Simulation summary

We ran r2SCAN+rVV10 on C4H4N6S4Zn (No. 19) and found that its energy above the convex hull is 215 meV per atom, its E_coh is 4.38 eV atom⁻¹ and its theoretical density is 2.20 g/cm^3. We ran r2SCAN+rVV10 on Rb2Ag2UTe4 (No. 12) and found that its energy above the convex hull is 0.0 meV per atom, its E_coh is 3.58 eV atom⁻¹, its theoretical density is 6.33 g/cm^3 and its formation energy with SOC is -0.908 eV atom⁻¹.